DFT results

Crystal & Space group & Theory & Result \\
\hline
CdSbO$_2$F & P2$_1$/m, no. 11 & r2SCAN+SOC & r2SCAN band gap with spin-orbit coupling 2.59 eV \\
DyCuSn & P6$_3$mc, no. 186 & hybrid DFT (HSE06) & Seebeck coefficient S$_a$ of the undoped material at 300 K -10 μV K⁻¹; Seebeck coefficient S$_a$ of the undoped material at 600 K -19 μV K⁻¹; Seebeck coefficient S$_a$ of the undoped material at 900 K -25 μV K⁻¹; Seebeck tensor component S$_{cc}$ at 300 K without doping -10 μV K⁻¹; Seebeck tensor component S$_{cc}$ at 600 K without doping -20 μV K⁻¹; Seebeck tensor component S$_{cc}$ at 900 K without doping -26 μV K⁻¹ \\